monoclinic Na₂Cu₃(SeO₃)₄·4H₂O [P2₁/c] by r²SCAN => mh* (19° from a*) 22 m_0, hole effective mass mh* at 19° from [001] 43 m_0
trigonal AcPdIrO₆ [P3̄1c] by r²SCAN => ab-plane hole mass 10 m_0
triclinic C₁₃H₁₀FNO [P1̄] by r2SCAN+rVV10 => mh* (15° from a*) 5.9 m_0, hole effective mass at 13° from [11̄1] 8.5 m_0, hole effective mass at 7° from the b axis 49 m_0
tetragonal RbKPdH₂ [I4mm] by r²SCAN => ab-plane hole mass 1.1 m_0